Calculated properties

monoclinic Zn3Au2Pt (C2/c, no. 15)
functional: DFT (r2SCAN)
optical dielectric constant (real part, 633 nm): -5.7
imaginary permittivity ε″ at 633 nm: 18

tetragonal AgPt2Mg2Sc5 (P4/mbm, no. 127)
functional: DFT (r2SCAN)
optical dielectric constant (real part, 633 nm): -2.3
imaginary permittivity ε″ at 633 nm: 15

rhombohedral GaZnAg2Sc4 (R-3m, no. 166)
functional: DFT (r2SCAN)
optical dielectric constant (real part, 633 nm): 1.7
imaginary permittivity ε″ at 633 nm: 13

tetragonal Ga2PdNiLa (P4/nmm, no. 129)
functional: DFT (r2SCAN)
optical dielectric constant (real part, 633 nm): -7.7
imaginary permittivity ε″ at 633 nm: 14

tetragonal In4PtPd3Sr2 (P-4m2, no. 115)
functional: DFT (r2SCAN)
optical dielectric constant (real part, 633 nm): -12
imaginary permittivity ε″ at 633 nm: 11

tetragonal Pd4Mn3Ge (I4/mmm, no. 139)
functional: DFT (r2SCAN)
optical dielectric constant (real part, 633 nm): -1.1
imaginary permittivity ε″ at 633 nm: 23